Calculated properties

| crystal | space group | system | method | remark | result |
|---|---|---|---|---|---|
| A-type lanthanum oxide | - | Cl interstitial (Cl_i) | HSE06 | - | transition level above valence band (0/-1) 2.28 eV; transition level below conduction band (0/-1) 3.00 eV |
| monoclinic SrTeSe2 | Pm | Br dopant on a Se site (Br_Se), Wyckoff site 2c, atomic coordinates 0.51, 0.25, 0.14 | DD-RSH-CAM | - | transition level above valence band (+1/0) 0.97 eV; transition level below conduction band (+1/0) 0.00 eV |
| monoclinic Hg2Ge2AsP3 | C2 | Li dopant on a Hg site (Li_Hg) | r²SCAN with HSE06 band edges | - | transition level above valence band (0/-1) 0.01 eV; transition level below conduction band (0/-1) 0.48 eV |
| trigonal SrZn2Sb2 | P-3m1 | native Zn interstitial (Zn_i) | r²SCAN+rVV10 with HSE06 band edges | further charges may be stable | transition level above valence band (+1/0) 0.12 eV; transition level below conduction band (+1/0) 0.26 eV |
| triclinic scandium(III) sulfide | P-1 | Hf dopant on a Sc site (Hf_Sc), Wyckoff 2i, at 0.33 0.84 0.48 in direct coordinates | HSE06 | - | transition level above valence band (+1/0) 2.19 eV; transition level below conduction band (+1/0) 0.04 eV |
| monoclinic IGZO | P2/m | Al-N pair (Al_Zn–N_O), ordered arrangement of the alloy atoms | HSE06 | - | transition level above valence band (+1/0) 1.33 eV; transition level below conduction band (+1/0) 1.65 eV |
| monoclinic gallium oxide | - | Li-vacancy pair (Li_Ga–v_O) | HSE06 | - | transition level above valence band (+2/+1) 0.63 eV; transition level below conduction band (+2/+1) 3.56 eV; transition level above valence band (+1/0) 0.96 eV; transition level below conduction band (+1/0) 3.22 eV; transition level above valence band (0/-2) 3.56 eV; transition level below conduction band (0/-2) 0.62 eV |
| melt-quenched amorphous Al2SiO5 | - | F dopant on an O site (F_O), arithmetic mean over sites | HSE06 | this method failed its lab check; a learned potential made the glass; HSE06 spreads holes too much in silica; the carrier often lies away from the defect | transition level above valence band (+1/0) 4.76 eV; transition level below conduction band (+1/0) 0.98 eV |
| monoclinic ZrO2 | P21/c | N on O's site next to interstitial F | HSE06 | N_O–F_i(+6) can rearrange into a lower defect; the host may rearrange around N_O–F_i(+6); N_O–F_i(+6) may not be converged; N_O–F_i(+4) can rearrange into a lower defect; the host may rearrange around N_O–F_i(+4); N_O–F_i can rearrange into a lower defect | transition level above valence band (+6/+4) 0.54 eV; transition level below conduction band (+6/+4) 4.66 eV |
| Sm(IO3)3 | P21/c | interstitial O | HSE06 | further charges may be stable; 4f levels left out | transition level above valence band (+2/0) 1.63 eV; transition level below conduction band (+2/0) 3.36 eV; transition level above valence band (0/-2) 2.78 eV; transition level below conduction band (0/-2) 2.21 eV |
| Na2HgO2 | I4/mmm | interstitial O | HSE06 | - | transition level above valence band (+1/0) 0.04 eV; transition level below conduction band (+1/0) 2.92 eV; transition level above valence band (0/-1) 1.69 eV; transition level below conduction band (0/-1) 1.27 eV; transition level above valence band (-1/-2) 2.33 eV; transition level below conduction band (-1/-2) 0.62 eV |
| monoclinic SrMgB2O5 | P2_1/c | Li dopant on a Mg site (Li_Mg) | HSE06 | further charges may be stable | transition level above valence band (0/-1) 0.94 eV; transition level below conduction band (0/-1) 5.68 eV |